Calculated properties

r²SCAN+rVV10 gives Mg$_{2}$Al$_{2}$S$_{5}$ [P$\bar{3}$m1, #164] an incompressibility of 47 GPa.
r²SCAN with HSE06 band edges predicts that Mg on Ba's site in BaMgO2 [Cmcm] has a full width at half maximum of the emission band at 300 K for electron capture at charge +1 of 0.57 eV.
r2SCAN predicts that TiFe$_{4}$Ga$_{3}$ [Pmmm, #47] has an avg. Bader charge (Ti) of 1.24 e, an avg. Bader charge (Fe) of -0.10 e and an avg. Bader charge (Ga) of -0.28 e.
PET-MAD-S 1.6 (machine-learned potential) predicts that SiC [Imm2, #44] (pressurized to 5 GPa) has a softest optical mode frequency at q = 0 (negative if unstable) of 282.4 cm-1, a lattice thermal conductivity at 300 K, averaged over x, y and z of 277.7 W/m·K and a directionally averaged lattice thermal conductivity at 300 K without isotope scattering of 306.0 W/m·K. As measured, SiC (6H, P63mc) has a thermal conductivity of 4.9 W/(cm K), or 490 W/(m K) (293 K, doping 1e17 cm-3).
HSE06 gives the (110) surface plane of Mg$_{2}$B$_{24}$C [P$\bar{4}$n2, #118] (terminated by a half-occupied layer of B over 2 B, from the bulk band edges) a surface ionization energy of 7.01 eV.
HSE06 predicts that GeO$_{2}$ [I$\bar{4}$3m, #217] has a computed band gap of 5.83 eV. As measured, GeO2 (amorphous) has an optical gap of 5.6 eV (absorption edge, fused glass).
r²SCAN+rVV10 with HSE06 band edges predicts that V$_{\mathrm{Te}}$ in rhombohedral GeSb$_{2}$Te$_{4}$ (on the 6c site with fractional coordinates (0, 0, 0.13)) (remark: further charges may be stable) has a charge-state transition level (+2/0) referenced to the VBM of 0.09 eV and a charge-state transition level (+2/0) under the CBM of 0.43 eV.
HSE06 + spin-orbit coupling predicts that GaSb/In0.1875Ga0.8125P0.125Sb0.875 on InAs(001) has a conduction band offset E$_{c}$(In$_{0.1875}$Ga$_{0.8125}$P$_{0.125}$Sb$_{0.875}$) − E$_{c}$(GaSb) of -0.177 eV, a valence band offset E$_{v}$(GaSb) − E$_{v}$(In$_{0.1875}$Ga$_{0.8125}$P$_{0.125}$Sb$_{0.875}$) of 0.043 eV, a computed energy gap of GaSb of 0.610 eV and a computed energy gap of In$_{0.1875}$Ga$_{0.8125}$P$_{0.125}$Sb$_{0.875}$ of 0.477 eV.